r2SCANh predicts that K2PtCl6-type rubidium hexachlorotitanate(IV) has a theoretical band gap of 3.27 eV.